First-principles data

Measurements on RuAsP (phase not stated) find an optical gap of 0.8 eV (298 K, approximate, sintered powder, diffuse reflectance). Within DD-r²SCANH with spin-orbit coupling, RuAsP [Pmn2₁] is found to have a computed band gap of 0.81 eV.
In experiments on Ca2Fe2O5 (orthorhombic, Pnma), the density is 4026 kg/m³, or 4.026 g/cm³ (X-ray density). Within r²SCAN+U, dicalcium ferrite [Pmn2₁] is found to have a density of 3.89 g/cm³ and an energy above competing phases of 136 meV/atom.
Tl₃ScF₆ [P2₁/c] was studied in DFT-r2SCAN, where its density equals 6.71 g/cm³, its energy above competing phases equals 0 meV/atom and its cohesive energy equals 4.42 eV/atom.
Within DFT-PBEsol, HfZrCN [P4/mmm] is found to have a formation energy of -1.48 eV per atom.
Within DFT-HSE06, RbAg₃Nb₄O₁₂ [Cm] is found to have a computed least direct gap of 3.61 eV.
NaAlSe₂ [I4/mcm] was studied in r²SCAN+rVV10, where its formation energy equals -1.20 eV per atom.
tungsten oxytribromide [Immm] was studied in r²SCAN+rVV10, where its lowest optical vibration equals 14 cm⁻¹ and its highest vibration at Γ, with the longitudinal shift equals 755 cm⁻¹.
KNa3Th2P4 [P-3m1] was studied in DFT-HSE06, where its computed band gap equals 2.13 eV.
HfNbC₂ [R3̄m] was studied in DFT-r2SCAN, where its resistivity times mean free path, ρλ (in the basal plane) equals 10.91 10⁻¹⁶ Ω m² and its resistivity times mean free path, ρλ (along c) equals 10.16 10⁻¹⁶ Ω m².
Within r²SCAN+U, Cs₃Cr₂F₁₂ [R3m] (remark: the magnetic order is undecided) is found to have a magnetic moment of 0.18 μB per atom.
lithium niobite [P6₃/mmc] was studied in an optimally tuned hybrid with spin-orbit coupling, where its computed band gap equals 2.36 eV.
Within DFT-r2SCAN, CoNiSi [Pnma] is found to have a volume of 10.6 Å³ per atom.
Experimentally, NaVO3 (C2/c) has a density of 2.91 g/cm³ (α, monoclinic, single crystal, calculated from measured cell, X-ray density). Within DFT-r2SCAN, α-sodium metavanadate [C2/c] is found to have a density of 2.93 g/cm³, an energy above competing phases of -63 meV/atom and a cohesive energy of 5.36 eV/atom.
Within PET-MAD-S 1.6 (machine-learned potential), ordered MoAs₀.₅P₀.₅ [P6̄m2] is found to have a lowest optical phonon at the zone centre (negative if imaginary) of 184.7 cm⁻¹.
SbAsP2Se6 [P1] (no spin) was studied in vdW-DF-cx, where its volume equals 24.7 Å³ per atom.
Within DFT-PBE, Ti₂NBr [P6̄m2] (at a (0001) biaxial strain of -1%, indices referred to the ordered structure's axes) is found to have a density of states within about 0.4 eV of the Fermi level of 0.585 states/eV per atom.